Computed values

* Cmcm Al2TiO5(010)/F-43m GaSb(110) stack: r2SCAN+rVV10 with HSE06 band edges band offset VBM(Al2TiO5) − VBM(GaSb) -4.13 eV, band offset CBM(Al2TiO5) − CBM(GaSb) -0.0225 eV
* F-43m SiC(111)A/P6_3mc AlN(0001)B stack, coincidence cell 2: r2SCAN+rVV10 with HSE06 band edges band offset VBM(SiC) − VBM(AlN) 2.35 eV, band offset CBM(SiC) − CBM(AlN) -1.07 eV; vs experiment: the interface of AlN with SiC: valence band offset = 1.4 eV (in size, (0001) face); the interface of SiC with AlN: conduction band offset = 1.7 eV (AlN's edge is the higher, SiC is the 4H polytype)